Calculated properties

| crystal | space group | case | functional | lowest ω_opt(Γ) (< 0 if imaginary) [cm⁻¹] |
|---|---|---|---|---|
| In1 Ni3 Sn2 | P6/mmm | -3% biaxial strain in the (0001) plane | SG4 | 75.04 |
| Au1 Ga2 La1 | R-3m | - | HSE12s | 70.54 |
| Ge1 Zr1 | Cmcm | -1.5% biaxial strain in the (001) plane | PET-OMAD-S (machine-learned potential) | 111.8 |
| fluorite-type CoSi2 | - | - | GFN1-xTB (tight binding) | 307.5 |